DFT results

Within r2SCAN, In4TiSc3 (P4/mmm) is found to have a NN Ti–In separation of 3.03 angstrom, a NN In–In separation of 3.13 angstrom and a NN Sc–Sc separation of 3.13 angstrom.